First-principles data

Cd2Hg3MgS8Zn2 [C2] by r²SCAN => unit-cell volume 757.8 Å³, number of formula units Z 2, volume per atom 23.68 Å³
niobium nitride [P-62m] by PET-OMat-S (machine-learned potential) => unit-cell volume 70.51 Å³, number of atoms in the cell 6, volume per atom 11.75 Å³
NbTa6W5 [Immm] by PBEsol => unit-cell volume (Z = 2) 400.3 Å³
AlRh2Zn [Fm-3m] by HSEsol => unit-cell volume (Z = 4) 205.9 Å³
AlMo5NbPt [Pmm2] by r2SCAN+SOC => unit-cell volume (8 atoms) 125.0 Å³, volume per atom 15.62 Å³
CGeSi [Imm2] by HSE06 => unit-cell volume (Z = 4) 170.0 Å³
Pt5ScSi [P4/mmm] by MACE-MPA-0 (machine-learned potential) => unit-cell volume 111.5 Å³, number of formula units Z 1, volume per atom 15.93 Å³
Cd2S3SeZn2 [P3m1] by Stillinger-Weber (force field) => unit-cell volume 184.6 Å³, number of atoms in the cell 8
Cd3Na [Pm-3m] by PBEsol => unit-cell volume 88.11 Å³, number of formula units Z 1
Nb3S2 [I4/mmm] by optB88-vdW => unit-cell volume 176.9 Å³, number of formula units Z 2
magnesium metaborate [I-4] by PBE => unit-cell volume 119.0 Å³, number of formula units Z 2
Al3CoHfNi2Zr2 [Amm2] by HSE06 => unit-cell volume 280.2 Å³, number of formula units Z 2
BiLaO6Zn2 [R-3] by r²SCAN => unit-cell volume (hexagonal axes) 429.0 Å³, number of formula units Z 3, volume per atom 14.30 Å³
CoPd3PtRu5 [Pmm2] by PBEsol => unit-cell volume (10 atoms) 135.9 Å³, volume per atom 13.59 Å³
NaGaTe2 [Pna21] by r2SCAN+rVV10 => unit-cell volume (16 atoms) 500.8 Å³
Hf4CN3 [Cmmm] by PET-OMat-S (machine-learned potential) => unit-cell volume 190.2 Å³, number of formula units Z 2
neodymium pyrogermanate [Fd-3m] by r²SCAN => unit-cell volume (88 atoms) 1050 Å³, volume per atom 11.93 Å³
MgO7Zn6 [R3m] by SevenNet-0+D3(BJ) (machine-learned potential) => unit-cell volume (hexagonal axes, Z = 3) 509.1 Å³
germanium telluride [P63mc] by r²SCAN => unit-cell volume (4 atoms) 137.9 Å³
NiSi4Ti [F222] by PBEsol => unit-cell volume 311.9 Å³, number of atoms in the cell 24
AlMoTi4 [P4/mmm] by HISS => unit-cell volume (Z = 1) 97.19 Å³, volume per atom 16.20 Å³
MgO2Zn [P4/mmm] by PBE+D3 => unit-cell volume 38.74 Å³, number of formula units Z 1, volume per atom 9.685 Å³
MgO4Zn3 [P3m1] by PET-OMAD-S (machine-learned potential) => unit-cell volume 94.70 Å³, number of atoms in the cell 8, volume per atom 11.84 Å³
BIr4 [P21/m] by r²SCAN => unit-cell volume (10 atoms) 128.5 Å³
lead zirconate [R-3c] by HSE06 => unit-cell volume (hexagonal axes, 30 atoms) 422.2 Å³
V2FeCoPtNi3 [Imm2] by r²SCAN => unit-cell volume 191.0 Å³, number of atoms in the cell 16, volume per atom 11.94 Å³
strontium lanthanum aluminate [I4mm] by r²SCAN => unit-cell volume 177.4 Å³, number of atoms in the cell 14, volume per atom 12.67 Å³
As2La2O2PdZn [P-4m2] by r²SCAN => unit-cell volume 150.4 Å³, number of atoms in the cell 8
A15 AuZr3 by LAK => unit-cell volume 175.0 Å³, number of atoms in the cell 8
Ba2NF [R-3m] by BEEF-vdW => unit-cell volume (hexagonal axes) 287.6 Å³, number of atoms in the cell 12
Ag3Pd3Cd2 [Fmmm] by SevenNet-l3i5 (machine-learned potential) => unit-cell volume 558.2 Å³, number of formula units Z 4
In3NaSe4 [I422] by r²SCAN => unit-cell volume (Z = 2) 432.0 Å³